Crystal  Space group  Functional  N(EF) with SOC [per eV per atom]
PdRuW  Cmcm  DFT (r2SCAN)  0.72